DFT results

formula; symmetry; method; remark; result
TaMoCN; P-6; PBEsol; -; volume of the unit cell (Z = 3) 133.3 Å³
Nb₄V₁₂BeB₉; P4/mcc; r2SCAN; -; "volume of the unit cell (Z = 2) 569.9 Å³; volume per atom 10.96 Å³"
LaCoSi2; Cmcm; PET-OMat-S (machine-learned potential); -; "volume of the unit cell (Z = 4) 286.8 Å³; volume per atom 17.92 Å³"
Mg₂CdO₃; Immm; MACE-MPA-0 (machine-learned potential); -; "volume of the unit cell 151.5 Å³; number of formula units Z 2"
corundum V₂O₃; -; PET-OMat-S (machine-learned potential); doubtful: it relaxed to a cell whose proportions differ from the given one's by over 8%; "volume of the unit cell (hexagonal axes) 321.8 Å³; number of formula units Z 6"
ordered Ga₀.₂₅Al₀.₇₅Sb₀.₇₅As₀.₂₅; Pmn2₁; r2SCAN+rVV10; -; "volume of the unit cell 436.6 Å³; number of atoms in the cell 16"
Y16Mo15O48Te; P-1; r2SCAN+U; -; "volume of the unit cell 1002 Å³; number of atoms in the cell 80"
CSi₃; P-4m2; PET-OMat-S (machine-learned potential); -; "volume of the unit cell (Z = 1) 59.58 Å³; volume per atom 14.89 Å³"